DFT results

## NaH (R3m)
GGA-PBEsol results
frequency of the lowest Γ-point optical mode (negative values denote imaginary frequencies): 97.24 cm^-1
relative permittivity ε$_r$ (electronic contribution, averaged over directions): 3.257
static refractive index n(0) averaged over directions: 1.805
birefringence Δn (n$_e$ − n$_o$): -0.004
expt.: NaH (Fm-3m): refractive index = 1.47 (at 589 nm, 298 K)